DFT results

## MgRhPdSb [P4/nmm]
DFT (r2SCAN) results
conventional cell volume: 131.5 Å³
number of formula units Z: 2

## BaLaScHfO6 [R3]
DFT (PBEsol) results
unit-cell volume (hexagonal axes): 445.8 Å³
number of atoms in the cell: 30